Within r²SCAN, Pt4La3P4 (Immm) is found to have an energy above hull (E_hull) of 95 meV/atom, an atomisation energy per atom of 5.68 eV per atom, a DOS at E_F of 0.33 per eV per atom, a bare electronic specific heat coefficient γ of 8.5 mJ/(mol K²), a density ρ of 10.15 g cm⁻³ and a formation energy per atom including spin-orbit coupling of -1.294 eV per atom. Ga5In2Ag (P21/m) was studied in r²SCAN, where its energy above hull (E_hull) equals 100 meV/atom, its atomisation energy per atom equals 2.66 eV per atom, its DOS at E_F equals 0.40 per eV per atom, its bare electronic specific heat coefficient γ equals 7.52 mJ/(mol K²) and its density ρ equals 6.98 g cm⁻³. Within r2SCAN+rVV10, Rb3ScTh2Te6 (C2/m) is found to have an energy above hull (E_hull) of 32 meV/atom, an atomisation energy per atom of 4.27 eV per atom, a DOS at E_F of 0.58 per eV per atom, a bare electronic specific heat coefficient γ of 16.3 mJ/(mol K²), a density ρ of 5.81 g cm⁻³ and a formation energy per atom including spin-orbit coupling of -1.397 eV per atom. Within r²SCAN, Cr3Mn (P4/mmm) is found to have an energy above hull (E_hull) of 29 meV/atom, an atomisation energy per atom of 3.39 eV per atom, a DOS at E_F of 0.47 per eV per atom, a bare electronic specific heat coefficient γ of 4.44 mJ/(mol K²) and a density ρ of 6.49 g cm⁻³.